Calculated properties

[Boltzmann equation in PBEsol] SrUO4 (Cmmm), temperature: 300: directionally averaged lattice thermal conductivity κl at room temperature from the phonon BTE with PBEsol force constants = 7.58 W/(m·K), smallest principal value of the PBEsol BTE lattice thermal conductivity tensor at room temperature = 4.29 W/(m·K), ratio of highest to lowest directional lattice thermal conductivity at room temperature from the Boltzmann transport equation with PBEsol = 2.93, mean frequency-normalised phonon broadening at room temperature from Boltzmann transport with the PBEsol functional = 3.0 %, fraction of lattice thermal conductivity due to wave-like tunneling at room temperature from the Boltzmann transport equation with PBEsol = 3 %